Simulation summary

HSE06+D3 run on CaB₂N₃H₁₃ (space group P2₁/c) finished: theoretical largest energy gap near the Fermi level = 6.122 eV, theoretical energy of the lowest unoccupied state relative to the highest occupied state = 6.122 eV
WC run on In2Se (space group Fmm2), at 6 GPa finished: theoretical E_g = 0.00 eV